Compound; Space group; Theory; Result
Al4Sb3As; P-43m; r²SCAN+rVV10; net magnetic moment per formula unit 0.00 μB
LaYSiS5; P4/nmm; r²SCAN+rVV10; magnetic moment 0.00 μB/formula unit
YSF; P63/mmc; HSE06 hybrid DFT; magnetic moment 0.00 μB per formula unit
P2O3S2; P321; r²SCAN+rVV10; magnetic moment 0.00 μB per formula unit